Computed values

[MACE-MPA-0 (machine-learned potential)] BaCaMg2 (space group P4/mmm) (remark: without LO-TO splitting): highest optical phonon frequency at Γ = 172 1/cm